DFT results

Crystal & Symmetry & System & Method & Remark & Result & lab value \\
\hline
CaVPt2Sn & I-4m2 & - & HSE06 & - & calculated band gap 0.00 eV & - \\
MoAl5 & R32 & - & EAM (force field) & doubtful: it relaxed to a cell whose proportions differ from the given one's by over 8% & bulk modulus 72 GPa & - \\
triclinic ruthenium tetraphosphide & - & - & rev-vdW-DF2 & - & calculated least direct gap 1.25 eV & band gap 0.64 eV (h, triclinic, powder, 400 to 550 K, thermal gap, twice the resistivity activation energy, resistivity vs temperature) \\
GdDyO$_2$(OH)$_2$ & Pm, monoclinic & - & r2SCAN & 4f levels left out & calculated band gap 4.47 eV & - \\
K5TiCl8 & Cmmm & - & r²SCAN+U+rVV10 & - & effective density of valence states at 300 K 6.4e+20 per cm³; distance to the next valence band of its spin 1.64 eV; distance to the valence top of the other spin 1.72 eV & - \\
zirconium(IV) silicate (ZrSiO$_4$) & I4$_1$/amd, tetragonal & lanthanum hopping between interstitial positions, zircon-type, triply positive & HSE06 & In r2SCAN a form with the displaced host atom further from the guest, or the host further rearranged, lies up to 0.2 eV below the lowest compact form & migration barrier (along [0 0 1]) 1.77 eV & - \\
SrGaAlS$_4$ & P4/nbm, tetragonal & - & WC & - & volume 22.8 Å³/atom & - \\
AuBe5-type GdCu$_5$ & - & - & r2SCAN & - & states at the Fermi level per eV per atom of its element (Gd 5d) 0.90; states at the Fermi level per eV per atom of its element (Gd 4f) 0.039; states at the Fermi level per eV per atom of its element (Cu 3d) 0.13 & - \\
Ca$_2$Rh$_3$Al & R$\bar{3}$m, rhombohedral & - & PET-OMat-S (machine-learned potential) & - & bulk modulus 104 GPa & - \\
W$_4$Sb$_3$As$_3$Te$_2$Se$_6$ & P3, trigonal & - & r²SCAN+rVV10 & - & calculated least direct gap 1.12 eV & - \\
Ca3Rh2Pd2As4 & P-3m1 & - & r2SCAN & - & reflectance (450 nm) 45 %; reflectance (550 nm) 49 %; reflectance (633 nm) 45 %; reflectance (650 nm) 45 % & - \\
SrZrSi$_3$O$_9$ & P$\bar{6}$c2, hexagonal & - & r2SCAN & - & energy above hull 10 meV/atom; cohesive energy 6.63 eV/atom; density 3.52 g/cm³ & - \\
AgMg(110) on top of NiSi$_2$(111) (fluorite structure) & - & - & r²SCAN+rVV10 & - & work of separation 2.01 J/m²; work of adhesion (at most twice the metal's surface energy) 2.01 J/m²; contact angle 33 degrees; spacing 2.15 Å & - \\
YCu$_5$ & F$\bar{4}$3m, cubic & - & r2SCAN & - & density of states within about 0.2 eV of the Fermi level 0.563 states/eV per atom; Drude plasma energy (mean over directions) 3.330 eV; resistivity times mean free path, ρλ (mean over directions) 17.06 10⁻¹⁶ Ω m² & - \\
amorphous Sn$_{15}$Sb$_{33}$Se$_{52}$ (at.%) & - & - & r²SCAN+rVV10 & a learned potential made the glass; its conductivities tend to be high & Cahill-Pohl minimum thermal conductivity at 300 K 0.29 W/(m K); Cahill-Pohl minimum thermal conductivity at high temperature 0.29 W/(m K); longitudinal speed of sound 2.43 km/s; transverse speed of sound 1.30 km/s & - \\
Ga$_4$SnO$_7$ & Pmn2$_1$, orthorhombic & chromium replacing gallium (Cr$_{Ga}$), Wyckoff position 4b at (0.24, 0.68, 0.02), most favourable chemical potential limit for the defect & r²SCAN with HSE06 band edges & further charges may be stable & formation energy with Fermi level in mid gap 1.08 eV & - \\
V$_2$GeSiAs$_2$(001) slab & P$\bar{4}$m2, tetragonal & - & r2SCAN & - & work function 5.16 eV & - \\
V$_5$MnRu$_4$ & P4/mmm, tetragonal & - & r2SCAN & - & elastic constant (C11) 333 GPa; elastic constant (C12) 125 GPa; elastic constant (C13) 126 GPa; elastic constant (C33) 336 GPa; elastic constant (C44) 99.1 GPa; elastic constant (C66) 103 GPa & - \\
Pb$_3$Ge$_5$Se$_2$Te$_6$ & Cm, monoclinic & - & PBEsol & doubtful: the gap is so narrow that the bands may be inverted & hole mass (harmonic mean over directions) 0.107 m_e & - \\
Y$_6$P$_5$ & C2/m, monoclinic & - & r2SCAN & - & bulk modulus 78 GPa & - \\
1201-type TlSr$_2$CuO$_5$ & - & - & r2SCAN & - & net moment 0.01 μB/atom & - \\
HgCdSeS & R3m, rhombohedral & p-type conduction & r²SCAN with spin–orbit coupling & The undoped crystal's own electrons and holes change the coefficient by 10 μV/K or more up to 10¹⁸ per cm³ at 300 K, up to 10¹⁹ at 600 K and up to 10²⁰ at 900 K, and the second set's often at heavier doping and lower temperature too. Those values, of which some even have their sign reversed, hang on the gap, and on giving electrons and holes the same relaxation time. r2SCAN usually makes a gap too narrow. HSE06 gives these bands a gap of 0.58 eV & highest power factor over relaxation time (300 K) 6.9 ×10¹⁰ W/(m K² s); highest power factor over relaxation time (600 K) 21 ×10¹⁰ W/(m K² s); highest power factor over relaxation time (900 K) 40 ×10¹⁰ W/(m K² s) & - \\
cubic double perovskite Ba$_2$BiSbO$_6$ & - & - & r²SCAN shifted to the HSE06 gap & - & onset of direct absorption at 10 per μm 4.02 eV; direct absorption at 589 nm 0.00 per μm; efficiency of an ideal solar cell 0.5 μm thick by direct absorption 0.0 % & - \\
F-43m BeTe(110) on P-4m2 AlInAs2(100) [zincblende (110)], fit 3 & - & - & HSE06 & this method missed its lab check & valence offset (film less substrate) -0.24 eV; conduction offset (film less substrate) 0.72 eV & - \\